Q: What does r²SCAN+U give for orthorhombic Mn$_{4}$La$_{2}$Ba$_{2}$O$_{11}$ in Cmmm, orthorhombic?
A: The formation energy is -2.8 eV per atom.

Q: What does DFT (r2SCAN) give for monoclinic ZrHf$_{2}$Sc$_{8}$ in C2/m, monoclinic?
A: The Sc 3d contribution to N(E$_{F}$) in states per eV per Sc atom is 0.93, the Hf 5d contribution to N(E$_{F}$) in states per eV per Hf atom is 0.92 and the Zr 4d contribution to N(E$_{F}$) in states per eV per Zr atom is 0.90.

Q: What does DFT (r2SCAN) give for orthorhombic neodymium diantimonide (NdSb$_{2}$) in Cmce, orthorhombic?
A: The plasma energy ħω_p (r2SCAN) is 3.87 eV, the r2SCAN resistivity of a square wire of width 8 nm at room temperature is 32.1 uOhm cm, the ρ$_{ph}$(77 K) from Ziman's formula with r2SCAN is 8.50 uOhm cm, the Drude momentum relaxation time at room temperature calculated with r²SCAN is 8.1 fs, the temperature coefficient of resistivity (TCR) due to electron-phonon scattering at room temperature, calculated with r2SCAN is 0.343 % per K and the maximum-to-minimum directional resistivity ratio from the r²SCAN functional is 20.64.

Q: What does DFT (r2SCAN) give for orthorhombic Zn$_{2}$AuMgBa in Imm2, orthorhombic?
A: The (ρλ)_max (worst transport axis) is 16.4 ×10⁻¹⁶ Ω m².